Computed values

FrGdW2O8 (C2/c) was studied in r2SCAN+U, where its volume of the conventional unit cell equals 680.6 Å³ and its number of formula units Z equals 4.
Ni10SrZr (P6/mmm) was studied in PBE, where its cell volume equals 163.5 Å³, its number of atoms in the cell equals 12 and its volume per atom equals 13.62 Å³.
Within HSE06, BaCdGa4O8 (Imm2) is found to have a volume of the conventional unit cell of 385.6 Å³ and a number of atoms in the cell of 28.
Co2Si (Pnma) was studied in MACE-MPA-0 (machine-learned potential), where its cell volume V (12 atoms) equals 127.4 Å³.
B2CoLi3O6 (P-1) was studied in r2SCAN+U, where its unit cell volume equals 233.3 Å³ and its number of atoms in the cell equals 24.
Within r2SCAN+U, BaMnO5Ta (P-1) is found to have a volume of the conventional unit cell (Z = 4) of 404.5 Å³.
Within r2SCAN+rVV10, O56PtS7Te16 (Pm) is found to have a unit cell volume of 1144 Å³ and a number of atoms in the cell of 80.
Ba5N2S2 (C2/m) was studied in SevenNet-0+D3(BJ) (machine-learned potential), where its cell volume (18 atoms) equals 546.8 Å³.
Within HSE06, GeMg2Se4 (I-42m) is found to have a conventional cell volume of 388.6 Å³ and a number of atoms in the cell of 14.
Sn2ZrSiGe4 (Pm) was studied in LDA, where its unit cell volume equals 207.5 Å³ and its number of formula units Z equals 1.
Within r2SCAN, MnCo4Pd (P3m1) (remark: doubtful) is found to have a unit-cell volume of 72.97 Å³ and a number of atoms in the cell of 6.
Within GFN1-xTB (tight binding), GeSi2 (P-3m1) is found to have a unit cell volume of 135.8 Å³, a number of formula units Z of 2 and a volume per atom of 22.63 Å³.
Au4In5Mg3 (P-43m) was studied in LDA, where its volume of the unit cell (12 atoms) equals 260.2 Å³ and its volume per atom equals 21.69 Å³.
CaO6SrZr2 (P42mc) was studied in r2SCAN, where its unit cell volume equals 537.6 Å³ and its number of formula units Z equals 4.
Cd2CuO4Zn (P3m1) was studied in SevenNet-l3i5 (machine-learned potential), where its unit cell volume (8 atoms) equals 115.5 Å³.
Ni3TeO6 (R3) was studied in r2SCAN+rVV10, where its volume of the conventional unit cell (hexagonal axes, 30 atoms) equals 307.2 Å³ and its volume per atom equals 10.24 Å³.
O6Si2Ti (C2) was studied in PBE, where its cell volume V (Z = 2) equals 275.9 Å³.
Al3Ga5N4P4 (P1) was studied in HSE06, where its cell volume equals 242.1 Å³ and its number of formula units Z equals 1.
GaPdV (P-62m) was studied in MACE-MPA-0 (machine-learned potential), where its cell volume equals 129.7 Å³ and its number of formula units Z equals 3.
Within HSE06, BK3S3 (P21/c) is found to have a cell volume V of 769.7 Å³, a number of formula units Z of 4 and a volume per atom of 27.49 Å³.
Ge6PbSi5 (C222) was studied in vdW-DF3-opt2, where its unit cell volume (Z = 2) equals 547.7 Å³.
Within r2SCAN, Fe2Mn3Ni2 (R3m) is found to have a unit-cell volume (hexagonal axes) of 215.6 Å³, a number of atoms in the cell of 21 and a volume per atom of 10.27 Å³.
CdFe2SiO6 (P-3m1) was studied in PET-OMat-S (machine-learned potential), where its volume of the conventional unit cell (10 atoms) equals 114.1 Å³.
Within LDA, Al2AsP (P3m1) is found to have a unit-cell volume of 84.55 Å³, a number of formula units Z of 1 and a volume per atom of 21.14 Å³.
Pt2RhSi (C2/m) was studied in PBEsol, where its unit cell volume (16 atoms) equals 224.5 Å³.
GaIn5N6 (Pmm2) was studied in r2SCAN, where its unit cell volume equals 178.1 Å³ and its number of formula units Z equals 1.
TlCoSbCl6 (P312) was studied in r2SCAN+U+rVV10, where its volume of the unit cell (Z = 1) equals 262.3 Å³.
Within r2SCAN+rVV10, Bi2Hf6Hg (P-62m) is found to have a conventional cell volume (9 atoms) of 200.9 Å³ and a volume per atom of 22.32 Å³.
Within PET-OMat-S (machine-learned potential), AlNY3 (Pm-3m) is found to have a unit cell volume of 108.8 Å³ and a number of atoms in the cell of 5.
Within PET-OMAD-S (machine-learned potential), HgIn4As4Se (R3m) is found to have a unit cell volume (hexagonal axes) of 851.9 Å³, a number of atoms in the cell of 30 and a volume per atom of 28.40 Å³.
Within r2SCAN, Mg2IrH2 (Cmmm) is found to have a conventional cell volume of 125.6 Å³, a number of formula units Z of 2 and a volume per atom of 12.56 Å³.
MgO2Sr (P4/mmm) was studied in r2SCAN+rVV10, where its unit cell volume (4 atoms) equals 55.61 Å³ and its volume per atom equals 13.90 Å³.